Calculated properties

We ran r2SCAN + spin-orbit coupling on C15H13N3O4 (P21) and found that its SOC-induced valence-band spin splitting is 0.00 meV and its conduction-band spin splitting Δ_c is 0.00 meV.